First-principles data

Within r2SCAN, Ni2MnAl [#139] is found to have a shortest Ni–Al bond length of 2.50 Å and a shortest Ni–Mn bond length of 2.50 Å.
Mn2Rh4Ir3 [C2/m] was studied in r2SCAN, where its shortest Mn–Ir bond length equals 2.66 Å, its shortest Rh–Ir bond length equals 2.67 Å and its shortest Mn–Rh bond length equals 2.68 Å.